Computed values

r2SCAN+U gives Lu3BiMo2O12 (space group C2) a formation energy of -2.78 eV/atom.

r2SCAN and r2SCAN+rVV10 gives KLaGeS4 (space group P21) a largest Pockels coefficient of 2.08 pm/V, a largest n3r of 21.9 pm/V and a largest n3r over the permittivity along the field of 1.65 pm/V.

r2SCAN gives bismuth copper molybdenum oxide (BiCuMo2O8) (space group P1) (remark: signs depend on the cell's orientation) a Pockels coefficient (r33) of 1.09 pm/V, a Pockels coefficient (r52) of -0.97 pm/V, a Pockels coefficient (r12) of -0.92 pm/V, a Pockels coefficient (r41) of -0.89 pm/V, a Pockels coefficient (r42) of -0.72 pm/V and a Pockels coefficient (r43) of -0.18 pm/V.

r2SCAN predicts that niobium carbide (Nb4C5) (space group P4/mmm) has a formation energy of -0.23 eV/atom.

r2SCAN+rVV10 gives C12H24CdCl6N4O2 (space group P-1) an elastic constant (C11) of 21.7 GPa, an elastic constant (C12) of 16.9 GPa, an elastic constant (C13) of 13.1 GPa, an elastic constant (C22) of 33.2 GPa, an elastic constant (C23) of 23.0 GPa and an elastic constant (C33) of 41.0 GPa.

HSE06 + spin-orbit coupling gives electrons in the conduction band of β-BaHf(PO4)2 a Seebeck coefficient at 300 K (doping 1e+18 per cm³) of -457 μV/K, a Seebeck coefficient at 300 K (doping 1e+19 per cm³) of -264 μV/K, a Seebeck coefficient at 300 K (doping 1e+20 per cm³) of -102 μV/K and a Seebeck coefficient at 300 K (doping 1e+21 per cm³) of -21 μV/K.

r2SCAN gives lanthanum magnesium iridium germanide (LaMgIr2Ge2) (space group P-3m1) a states at Fermi level with spin-orbit coupling of 0.61 per eV per atom.

r2SCAN+rVV10 predicts that indium tin sulfide (In10SnS14) (space group Pm) has a magnetic moment of 0.00 μB/atom.

r2SCAN+rVV10 predicts that Rb3Cl2F (space group Immm) has a mean Bader charge (Rb) of 0.86 e, a mean Bader charge (Cl) of -0.84 e and a mean Bader charge (F) of -0.89 e.

BEEF-vdW gives TiOBr (space group Pmmn) a density of states within about 0.2 eV of the Fermi level of 0.641 states/eV per atom.

r2SCAN predicts that NiPdSn intermetallic (space group P21/m) has a calculated band gap of 0.00 eV.

r2SCAN with HSE06 band edges predicts that a vacancy on the zinc sublattice (V_{Zn}) in orthorhombic ZnSiN2 (remark: further charges may be stable) has a transition level above valence band (-1/-2) of 1.79 eV and a transition level below conduction band (-1/-2) of 3.07 eV.